Calculated properties

Task: estimate the r2SCAN, against HSE06's band edges result for N on O's site in KNa2VO4 (I-42m).
Answer: E_C − E_D 4.26 eV, distance of the deepest charge transition level from the closer band edge 2.68 eV, acceptor energy level E_A measured from the top of the valence band 2.87 eV and classical capture barrier 0.81 eV